Simulation summary

When rhombohedral In4Al3N4Sb3 [No. 160] is calculated with PET-OMAD-S (machine-learned potential), the ΔEf is -0.04 eV/atom. We ran r2SCAN on orthorhombic Cu3B6O12·H2O [No. 43] and found that its NN H–O separation is 0.96 Å, its NN B–O separation is 1.46 Å and its NN Cu–O separation is 1.90 Å. When tetragonal MgGaN [No. 129] is calculated with r2SCAN+SOC (remark: The undoped crystal's own electrons and holes change the coefficient by 10 μV/K or more up to 10²¹ per cm³ at 300 K, up to 10²¹ at 600 K and up to 10²¹ at 900 K, and the second set's often at heavier doping and lower temperature too. Those values, of which some even have their sign reversed, hang on the overlap, and on giving electrons and holes the same relaxation time. r2SCAN can close a real gap), the undoped a-axis Seebeck coefficient at room temperature is -1 μV K⁻¹, the undoped a-axis Seebeck coefficient at 600 K is -4 μV K⁻¹, the undoped a-axis Seebeck coefficient at 900 K is -6 μV K⁻¹, the Seebeck coefficient Sc of the undoped material at room temperature is 3 μV K⁻¹, the Seebeck coefficient Sc of the undoped material at 600 K is 5 μV K⁻¹ and the Seebeck coefficient Sc of the undoped material at 900 K is 7 μV K⁻¹. When tetragonal PrAuBi2 [No. 129] is calculated with r2SCAN+rVV10, the real part of the dielectric function at 633 nm is -5.4 and the imaginary part of the dielectric constant at a wavelength of 633 nm is 28. When LaRhSb2 [P4/nmm] is calculated with r2SCAN+rVV10, the 400–700 nm absorption cross section per volume of a sphere in water in the small-particle limit is 19 μm²/μm³ and the 700–1350 nm absorption cross section per volume of a sphere in water in the small-particle limit is 6.3 μm²/μm³. When FeAsSe [P21/c] is calculated with r2SCAN, the electron Fröhlich coupling constant is 0.396, the electron polaron stabilization energy is 17 meV, the polaron effective mass m*p (electron) is 2.8 m_e, the hole polaron coupling constant (Froehlich alpha) is 0.439, the hole polaron stabilization energy is 19 meV and the m* (hole polaron) is 2.9 m_e. When cubic CoAg3 [No. 221] is calculated with r2SCAN+rVV10, the density of electronic states g(E) within roughly 0.2 eV on either side of the Fermi level is 0.312 states/eV per atom and the maximum site-projected spin moment is 1.995 μB. We ran r2SCAN on monoclinic Rb4AmO4 [No. 12] and found that its computed E_gap with SO coupling is 0.00 eV.